First-principles data

Sb4Te3 (space group R-3m); r2SCAN+rVV10; mean on site force constant (Sb) 77 N/m; mean on site force constant (Te) 64 N/m
Ag6GeO4(SeO4) (space group I41/amd); DFT (r2SCAN); mean on site force constant (Ag) 85 N/m; mean on site force constant (Ge) 521 N/m; mean on site force constant (Se) 878 N/m; mean on site force constant (O) 226 N/m
C5H12ClNO2 (space group P21); r2SCAN+rVV10; mean on site force constant (C) 826 N/m; mean on site force constant (H) 232 N/m; mean on site force constant (O) 501 N/m; mean on site force constant (N) 965 N/m; mean on site force constant (Cl) 43 N/m
CuNb2O6 (copper niobium oxide) (space group C2); DFT (r2SCAN); mean on site force constant (Cu) 177 N/m; mean on site force constant (Nb) 441 N/m; mean on site force constant (O) 206 N/m
CrF2 (chromium fluoride) (space group P21/c); r2SCAN+U; mean on site force constant (Cr) 235 N/m; mean on site force constant (F) 115 N/m
NiRe2O8 (nickel rhenium oxide) (space group C2/m); r2SCAN+U+rVV10; mean on site force constant (Ni) 194 N/m; mean on site force constant (Re) 1267 N/m; mean on site force constant (O) 326 N/m
AgCrF4 (space group P21/c); r2SCAN+U; mean on site force constant (Ag) 58 N/m; mean on site force constant (Cr) 436 N/m; mean on site force constant (F) 133 N/m
Ag3AuS2 (silver gold sulfide) (space group I4132); DFT (r2SCAN); mean on site force constant (Ag) 42 N/m; mean on site force constant (Au) 113 N/m; mean on site force constant (S) 100 N/m
NiGa2O4 (space group P4122); r2SCAN+U; mean on site force constant (Ni) 243 N/m; mean on site force constant (Ga) 306 N/m; mean on site force constant (O) 240 N/m
NiZnSb (space group F-43m); DFT (r2SCAN); mean on site force constant (Ni) 121 N/m; mean on site force constant (Zn) 69 N/m; mean on site force constant (Sb) 145 N/m
perovskite-type RbNbO3 (space group Amm2); DFT (r2SCAN); mean on site force constant (Rb) 94 N/m; mean on site force constant (Nb) 490 N/m; mean on site force constant (O) 196 N/m
LiTaO3 (lithium tantalum oxide) (space group P-1); DFT (r2SCAN); mean on site force constant (Li) 48 N/m; mean on site force constant (Ta) 564 N/m; mean on site force constant (O) 244 N/m
EuZrS3 (europium zirconium sulfide) (space group Pnma); DFT (r2SCAN); mean on site force constant (Eu) 73 N/m; mean on site force constant (Zr) 150 N/m; mean on site force constant (S) 106 N/m
PBr5 (space group Pbcm); r2SCAN+rVV10; mean on site force constant (P) 320 N/m; mean on site force constant (Br) 80 N/m
RbLiTeO3·2H2O (space group P1); DFT (r2SCAN); mean on site force constant (Rb) 29 N/m; mean on site force constant (Li) 82 N/m; mean on site force constant (H) 236 N/m; mean on site force constant (Te) 550 N/m; mean on site force constant (O) 322 N/m
NaCl-type YP; DFT (r2SCAN); mean on site force constant (Y) 130 N/m; mean on site force constant (P) 128 N/m
ZrAl3-type Pd3In; DFT (r2SCAN); mean on site force constant (Pd) 118 N/m; mean on site force constant (In) 117 N/m
B1 ScS; DFT (r2SCAN); mean on site force constant (Sc) 92 N/m; mean on site force constant (S) 150 N/m
HfPd5Si (hafnium palladium silicide) (space group P4/mmm); DFT (r2SCAN); mean on site force constant (Hf) 148 N/m; mean on site force constant (Pd) 161 N/m; mean on site force constant (Si) 163 N/m